Calculated properties

## zinc-blende SiGe [F-43m]
WC results
cell volume: 171.5 Å³
number of atoms in the cell: 8
volume per atom: 21.44 Å³